At the r2SCAN shifted to the HSE06 gap level, hexagonal indium aluminum oxide (InAlO3) [P63/mmc, #194] shows a long-wavelength limit of the optical refractive index n∞ of 1.85, an ε∞ of 3.41, an index of refraction n for 589 nm light of 1.87, a long-wavelength Δn of 0.043, an optical anisotropy Δn (589 nm) of 0.042 and an Abbe value of 44.
According to DFT (r2SCAN), orthorhombic NaDySiO4 [Pnma, #62] (remark: 4f levels left out) has an energy above the hull (EAH) of 0.0 meV per atom and a ρ of 5.03 g cm⁻³.